Simulation summary

compound & symmetry & system & theory & remark & result \\
\hline
In8PAs5Sb2 & R3m & - & mBEEF & doubtful: it includes the strain energy of another functional's geometry & ΔH$_{f}$ -0.27 eV/atom \\
D024 HfPt$_{3}$ & - & - & r2SCAN + SOC & The undoped crystal's own electrons and holes change the coefficient by 10 μV/K or more up to 10²⁰ per cm³ at 300 K, up to 10²¹ at 600 K and up to 10²¹ at 900 K, and the second set's often at heavier doping and lower temperature too. Those values, of which some even have their sign reversed, hang on the overlap, and on giving electrons and holes the same relaxation time. HSE06 gives these bands no gap & 300 K intrinsic carrier concentration 3.8e+20 cm^-3; 600 K intrinsic carrier concentration 4.2e+20 cm^-3; 900 K intrinsic carrier concentration 5.4e+20 cm^-3 \\
P2Se3 & P-3m1 & - & optB88-vdW & - & effective mass of electrons 0.13 m_0 \\
tetragonal barium magnesium silicide BaMgSi(100) slab & #129 & terminated by a half layer of BaMgSi, with BaMgSi beneath & DFT (r2SCAN) & - & surface energy σ 0.93 J/m2 \\
monoclinic chromium titanium telluride CrTiTe$_{4}$ & #12 & - & r2SCAN+rVV10 & - & Te 5p electron count per atom (filled states) 4.3; Te 5p-band center vs. E$_{F}$ (occupied states) -2.57 eV \\
monoclinic BaGa$_{2}$Ge$_{2}$O$_{8}$ & #14 & barium vacancy & DD-RSH-CAM & - & (−/2−) defect level above the top of the valence band 3.53 eV; (−/2−) defect level below the bottom of the conduction band 4.28 eV \\
chalcopyrite magnesium silicon arsenide & - & magnesium vacancy, in the growth that favours it most & r2SCAN with HSE06 band edges & - & E$_{f}$(q = -1, E$_{F}$ = E$_{VBM}$) 2.68 eV; E$_{f}$(q = -2, E$_{F}$ = E$_{VBM}$) 3.49 eV \\
tetragonal Zr-Pd-Au compound Zr$_{4}$PdAu & #123 & neutral gold on the palladium site, 24-atom cell, from the pure elements & hybrid DFT (HSE06) & doubtful: it includes the strain energy of another functional's geometry & formation energy E$_{f}$ 0.49 eV \\
monoclinic C$_{10}$H$_{6}$O$_{6}$ & #15 & at 1.5 GPa & SOGGA11 & - & effective mass of electrons 3.44 m_0 \\
monoclinic rhenium tetrabromide (ReBr$_{4}$) & #12 & - & hybrid DFT (HSE06) & - & theoretical smallest valence-to-conduction band separation at the same k-point 1.77 eV; theoretical E$_{g}$ (with SOC) 1.46 eV \\
LaCu2Ag2 & I4/mmm & - & DFT (r2SCAN) & - & electric field gradient V$_{zz}$ at Cu -5.50 ×10²¹ V/m²; electric field gradient asymmetry η at the copper nucleus 0.00; size of the Cu NMR quadrupolar coupling C$_{Q}$ 29.3 MHz; highest Cu NQR frequency 14.6 MHz; electric field gradient V$_{zz}$ at Ag 0.85 ×10²¹ V/m²; electric field gradient asymmetry η at the silver nucleus 0.00 \\
hexagonal radium arsenide RaAs & #189 & - & r2SCAN+rVV10 & - & theoretical lowest direct bandgap including spin-orbit interaction 0.29 eV \\
Ti3Mn4P4 & Immm & - & DFT (r2SCAN) & - & plasma frequency 2.42 eV; √⟨v_F²⟩ 2.28 ×10⁵ m/s; electrical resistivity times electron MFP 20.4 ×10⁻¹⁶ Ω m²; lowest Drude plasma frequency 2.16 eV; ħω_p (max) 2.72 eV; product of bulk resistivity and mean free path (ρ$_{0λ}$) along the optimal axis 16.6 ×10⁻¹⁶ Ω m² \\
orthorhombic strontium tin telluride SrSn$_{4}$Te$_{5}$ & #71 & - & r2SCAN+rVV10 & - & second-order elastic constant C$_{44}$ 7.3 GPa; second-order elastic constant C$_{55}$ 59.0 GPa; second-order elastic constant C$_{66}$ 14.6 GPa \\
tetragonal U-Cu-Al compound UCu$_{4}$Al$_{8}$ & #139 & neutral copper vacancy, Cu-rich & DFT (r2SCAN) & - & formation energy E$_{f}$ 1.07 eV \\
monoclinic barium bismuth sulfide Ba$_{3}$Bi$_{2}$S$_{7}$ & #12 & - & hybrid DFT (HSE06) & - & theoretical smallest valence-to-conduction band separation at the same k-point 2.54 eV; theoretical E$_{g}$ (with SOC) 2.31 eV; theoretical lowest direct bandgap including spin-orbit interaction 2.42 eV \\